Calculated properties

1. IrRhZnAl in F-43m, -2.4% (110) biaxial strain: PBEsol+DMFT electronic heat capacity coefficient γ 2.340 mJ/(mol K²)
2. NbNi2Cu in Pmmn: r²SCAN energy above hull 25 meV/atom, cohesive energy 5.08 eV/atom, states at Fermi level 0.59 per eV per atom, unenhanced Sommerfeld coefficient 5.52 mJ/(mol K²), density 9.18 g/cm³
3. sylvanite AuAgTe4: PET-OMAD-S (machine-learned potential) lowest optical phonon at the zone centre (negative if imaginary) 43.09 cm⁻¹, mean linear thermal expansion coefficient at 300 K 3.815 10⁻⁶/K, mean Grüneisen parameter at 300 K 0.236, heat capacity at constant pressure at 300 K 146.82 J/(mol K), entropy at 298.15 K 284.34 J/(mol K)
4. Ba2Ni3PdP8 in P-4m2: PBEsol+DMFT electronic heat capacity coefficient γ 11.89 mJ/(mol K²)
5. Mg2AgGa7 in P-4m2: r²SCAN energy above hull 78 meV/atom, cohesive energy 2.64 eV/atom, states at Fermi level 0.25 per eV per atom, unenhanced Sommerfeld coefficient 5.9 mJ/(mol K²), density 5.65 g/cm³
6. Mn2C in I4/mcm: PBEsol+DMFT electronic heat capacity coefficient γ 16.638 mJ/(mol K²)
7. Y2TiPt3Si4 in P-4m2: r²SCAN energy above hull 29 meV/atom, cohesive energy 5.97 eV/atom, states at Fermi level 0.32 per eV per atom, unenhanced Sommerfeld coefficient 7.4 mJ/(mol K²), density 8.79 g/cm³, formation energy with spin-orbit coupling -1.101 eV/atom
8. Ru4AlSn3 in Im-3m: PBEsol mean linear thermal expansion coefficient at 300 K 9.162 10⁻⁶/K, mean Grüneisen parameter at 300 K 2.213, heat capacity at constant pressure at 300 K 192.48 J/(mol K), entropy at 298.15 K 253.92 J/(mol K)
9. CaVNiAs2 in I-4m2: PBEsol+DMFT electronic heat capacity coefficient γ 26.170 mJ/(mol K²)
10. LiNiI4 in P2/m: PBEsol+DMFT electronic heat capacity coefficient γ 19.176 mJ/(mol K²)
11. Hf3Sc3Ru4Ir2 in P4/mmm: PBEsol+DMFT electronic heat capacity coefficient γ 7.40 mJ/(mol K²)
12. Hf4AlSi in I422: r²SCAN energy above hull 10 meV/atom, cohesive energy 6.18 eV/atom, states at Fermi level 0.62 per eV per atom, unenhanced Sommerfeld coefficient 8.70 mJ/(mol K²), density 11 g/cm³, formation energy with spin-orbit coupling -0.560 eV/atom
13. VFe2 in Fd-3m: PBEsol+DMFT electronic heat capacity coefficient γ 19.380 mJ/(mol K²)
14. Pd4Ni in I4/mmm, +2% axial strain in the [110] direction: PBEsol+DMFT electronic heat capacity coefficient γ 41.355 mJ/(mol K²)
15. TiMoGe2Si2 in F222: PBEsol+DMFT electronic heat capacity coefficient γ 5.736 mJ/(mol K²)
16. Si0.81Al0.12Zr0.07O0.496N0.963 glass: r2SCAN+rVV10 (remark: a learned potential made the glass) vibrational entropy at 300 K 1.38 k_B per atom, zero-point energy 105 meV/atom